Calculated properties

W₄ZrY [No. 216] / r²SCAN / energy above hull (E_hull): 127 meV atom⁻¹ / cohesive energy per atom: 6.89 eV/atom / density of states at the Fermi energy: 0.72 per eV per atom / band-structure Sommerfeld coefficient γ_band: 10.20 mJ/(mol K²) / ρ_calc: 13.22 g/cm^3 / formation energy with SOC: 0.071 eV/atom
Sn₂Y [No. 63] / r²SCAN / vibrational entropy S_vib at T = 50 K: 19.2 J/(mol K) / vibrational entropy S_vib at T = 100 K: 53.1 J/(mol K) / vibrational entropy S_vib at T = 200 K: 99.0 J/(mol K) / vibrational entropy S_vib at T = 298 K: 127.5 J/(mol K) / vibrational entropy S_vib at T = 600 K: 179.1 J/(mol K) / vibrational entropy S_vib at T = 1000 K: 217.2 J/(mol K)
skutterudite Co₄LaSb₁₂ / r²SCAN / energy above hull (E_hull): 77 meV atom⁻¹ / cohesive energy per atom: 3.37 eV/atom / density of states at the Fermi energy: 0.36 per eV per atom / band-structure Sommerfeld coefficient γ_band: 14.4 mJ/(mol K²) / ρ_calc: 7.88 g/cm^3 / formation energy with SOC: -0.223 eV/atom
T′-La2CuO4 [I4/mmm], -2.25% biaxial strain in the (100) plane / PBEsol+DMFT / Sommerfeld constant: 2.702 mJ/(mol K²)
PtBaAsO₆ [No. 149] / r²SCAN / constant-volume heat capacity (Cv, 50 K): 34.2 J/(mol K) / constant-volume heat capacity (Cv, 100 K): 72.9 J/(mol K) / constant-volume heat capacity (Cv, 200 K): 133.2 J/(mol K) / constant-volume heat capacity (Cv, 298 K): 168.3 J/(mol K) / constant-volume heat capacity (Cv, 600 K): 207.0 J/(mol K) / constant-volume heat capacity (Cv, 1000 K): 217.8 J/(mol K)
CrNiO₄ [No. 63] / r2SCAN+U / vibrational entropy S_vib at T = 50 K: 4.2 J/(mol K) / vibrational entropy S_vib at T = 100 K: 22.2 J/(mol K) / vibrational entropy S_vib at T = 200 K: 66.0 J/(mol K) / vibrational entropy S_vib at T = 298 K: 104.4 J/(mol K) / vibrational entropy S_vib at T = 600 K: 190.2 J/(mol K) / vibrational entropy S_vib at T = 1000 K: 261.6 J/(mol K)
Cr₃RbS₅ [No. 12] / r²SCAN / constant-volume heat capacity (Cv, 50 K): 37.8 J/(mol K) / constant-volume heat capacity (Cv, 100 K): 102.6 J/(mol K) / constant-volume heat capacity (Cv, 200 K): 175.5 J/(mol K) / constant-volume heat capacity (Cv, 298 K): 199.8 J/(mol K) / constant-volume heat capacity (Cv, 600 K): 217.8 J/(mol K) / constant-volume heat capacity (Cv, 1000 K): 222.3 J/(mol K)
Al₂NdGe₂ [No. 164] / r²SCAN / energy above hull (E_hull): 0.0 meV atom⁻¹ / density of states at the Fermi energy: 0.31 per eV per atom / band-structure Sommerfeld coefficient γ_band: 3.70 mJ/(mol K²) / ρ_calc: 5.25 g/cm^3
Al₂ZnPdIr₂Zr₃ [No. 38] / r²SCAN / energy above hull (E_hull): 7 meV atom⁻¹ / cohesive energy per atom: 5.78 eV/atom / density of states at the Fermi energy: 0.41 per eV per atom / band-structure Sommerfeld coefficient γ_band: 8.73 mJ/(mol K²) / ρ_calc: 9.44 g/cm^3 / formation energy with SOC: -0.886 eV/atom
Ga [No. 63] / r²SCAN / energy above hull (E_hull): 81 meV atom⁻¹ / cohesive energy per atom: 2.76 eV/atom / density of states at the Fermi energy: 0.31 per eV per atom / band-structure Sommerfeld coefficient γ_band: 0.73 mJ/(mol K²) / ρ_calc: 6.38 g/cm^3 [measured: Ga (Cmce): cohesive energy = 272 kJ/mol, density = 5.94 g/cm³; Ga (orthorhombic, Cmce): Sommerfeld coefficient = 0.6 mJ/(mol K²)]
amorphous C–H (70 at.% C and 30 at.% H, density 2.425 g/cm³) / r2SCAN+rVV10 (remark: a learned potential made the glass; the glass is under strong stress) / phonon entropy S_ph (T = 300 K): 0.473 k_B per atom / vibrational zero-point energy: 218 meV atom⁻¹
Zn₂AgBa [No. 166] / r²SCAN / energy above hull (E_hull): 62 meV atom⁻¹ / cohesive energy per atom: 2.17 eV/atom / density of states at the Fermi energy: 0.63 per eV per atom / band-structure Sommerfeld coefficient γ_band: 5.92 mJ/(mol K²) / ρ_calc: 6.09 g/cm^3
amorphous Ta72Si21Ti7 oxide / r2SCAN+rVV10 (remark: a learned potential made the glass) / phonon entropy S_ph (T = 300 K): 2.31 k_B per atom / vibrational zero-point energy: 78.1 meV atom⁻¹
PbK₂O₃ [No. 62] / r²SCAN / constant-volume heat capacity (Cv, 50 K): 39.6 J/(mol K) / constant-volume heat capacity (Cv, 100 K): 79.2 J/(mol K) / constant-volume heat capacity (Cv, 200 K): 115.8 J/(mol K) / constant-volume heat capacity (Cv, 298 K): 130.8 J/(mol K) / constant-volume heat capacity (Cv, 600 K): 144.0 J/(mol K) / constant-volume heat capacity (Cv, 1000 K): 147.6 J/(mol K)
ZnPdPtSc (100) [No. 119], slab thickness = 4.1 Å / PBEsol+DMFT / Sommerfeld constant: 5.556 mJ/(mol K²)
RhSc₂ [No. 70] / r²SCAN / energy above hull (E_hull): 42 meV atom⁻¹ / cohesive energy per atom: 5.19 eV/atom / density of states at the Fermi energy: 0.76 per eV per atom / band-structure Sommerfeld coefficient γ_band: 5.40 mJ/(mol K²) / ρ_calc: 5.33 g/cm^3
In₂RuLi [No. 225] / r²SCAN / vibrational entropy S_vib at T = 50 K: 16.8 J/(mol K) / vibrational entropy S_vib at T = 100 K: 50.4 J/(mol K) / vibrational entropy S_vib at T = 200 K: 102.8 J/(mol K) / vibrational entropy S_vib at T = 298 K: 138.4 J/(mol K) / vibrational entropy S_vib at T = 600 K: 205.2 J/(mol K) / vibrational entropy S_vib at T = 1000 K: 255.6 J/(mol K)
Zn₃Fe [No. 194] / a learned potential, harmonic, at constant volume, without any electrons' part, on a structure that the potential relaxed and DFT didn't / harmonic heat capacity at 298 K by a learned potential: 94.8 J/(mol K)
Ir₃Cr [No. 221], +1.5% [110]/[001] shear strain / PBEsol+DMFT / Sommerfeld constant: 16.240 mJ/(mol K²)
Sr2La4Sb3N2 [I4/mmm] / r2SCAN+rVV10 / energy above hull (E_hull): 53 meV atom⁻¹ / cohesive energy per atom: 4.94 eV/atom / density of states at the Fermi energy: 0.26 per eV per atom / band-structure Sommerfeld coefficient γ_band: 6.8 mJ/(mol K²) / ρ_calc: 5.75 g/cm^3 / formation energy with SOC: -1.417 eV/atom
CuBSe₂ [No. 12] / r²SCAN / energy above hull (E_hull): 99 meV atom⁻¹ / cohesive energy per atom: 3.91 eV/atom / density of states at the Fermi energy: 0.16 per eV per atom / band-structure Sommerfeld coefficient γ_band: 1.52 mJ/(mol K²) / ρ_calc: 5.20 g/cm^3
filled skutterudite Fe₄YbP₁₂ / r²SCAN / energy above hull (E_hull): 3 meV atom⁻¹ / cohesive energy per atom: 4.12 eV/atom / density of states at the Fermi energy: 0.32 per eV per atom / band-structure Sommerfeld coefficient γ_band: 12.9 mJ/(mol K²) / ρ_calc: 5.46 g/cm^3 / formation energy with SOC: -0.515 eV/atom [measured: Sommerfeld coefficient = 299 mJ/(mol K²) (filled skutterudite, approximate, C/T diverging below about 8 K, specific heat)]
Mn₃CrHf₂ [No. 166], uniaxial [11̄00] strain of -0.75% / PBEsol+DMFT / Sommerfeld constant: 52.464 mJ/(mol K²)
Ba2Zn3AlSn4 [P-4m2] / r²SCAN / energy above hull (E_hull): 8 meV atom⁻¹ / cohesive energy per atom: 2.96 eV/atom / density of states at the Fermi energy: 0.19 per eV per atom / band-structure Sommerfeld coefficient γ_band: 4.5 mJ/(mol K²) / ρ_calc: 6.21 g/cm^3 / formation energy with SOC: -0.448 eV/atom